First-principles data

Q: What does HSE06 give for Ba6NaCd2In3 [Immm] (remark: doubtful: it includes the strain energy of another functional's geometry)?
A: The energy of mixing from Ba2CdIn and Ba2NaIn in the Fm-3m structure is -5.894 meV/atom.